Computed values

| Compound | Symmetry | Theory | Result |
|---|---|---|---|
| Mn$_3$O$_4$ (manganomanganic oxide) | Pbcm | r²SCAN+U | unit cell volume 285.6 Å³; number of atoms in the cell 28 |
| NaZr$_2$(PO$_4$)$_3$ (sodium dizirconium tris(phosphate)) | R$\bar{3}$c | DFT (r2SCAN) | unit cell volume (hexagonal axes) 1540 Å³; number of atoms in the cell 108 |
| Hf$_2$ZrSe$_6$ | C2/m | PET-MAD-S 1.6+D3(BJ) (machine-learned potential) | unit cell volume (Z = 2) 454.3 Å³ |
| Au4In | I4/m | DFT (r2SCAN) | unit cell volume (Z = 2) 182.0 Å³; volume per atom 18.20 Å³ |
| PbTaCSn | P3m1 | rev-vdW-DF2 | unit cell volume (Z = 3) 254.5 Å³ |
| Ba$_2$Zr$_7$O$_{16}$ | R$\bar{3}$ | DFT (PBEsol) | unit cell volume (hexagonal axes) 978.0 Å³; number of formula units Z 3 |
| KLi$_2$P$_9$ | P1 | hybrid DFT (HSE06) | unit cell volume (Z = 2) 604.3 Å³ |
| BiTaCl$_8$ | P2 | PBE+D3(BJ) | unit cell volume 292.6 Å³; number of atoms in the cell 10 |
| MoSSe | P-6m2 | PET-OMAD-S+D3(BJ) (machine-learned potential) | unit cell volume (6 atoms) 104.5 Å³ |
| YFe5 | P6/mmm | DFT (PBEsol) | unit cell volume 80.75 Å³; number of atoms in the cell 6 |
| CrFeB8 | C2/m | PET-OMat-S (machine-learned potential) | unit cell volume 147.0 Å³; number of atoms in the cell 20 |
| Ag$_2$PtBr$_6$ | C2/m | r²SCAN+rVV10 | unit cell volume (Z = 2) 474.8 Å³; volume per atom 26.38 Å³ |
| ZrWZn | Imma | DFT (PBE) | unit cell volume 212.6 Å³; number of formula units Z 4 |
| Ir4PtB2 | P-3m1 | DFT (r2SCAN) | unit cell volume 86.24 Å³; number of atoms in the cell 7 |
| KBi | P212121 | r²SCAN+rVV10 | unit cell volume (16 atoms) 644.6 Å³ |
| Cd3ZnHg2O6 | C2/m | DFT (r2SCAN) | unit cell volume (24 atoms) 347.2 Å³; volume per atom 14.47 Å³ |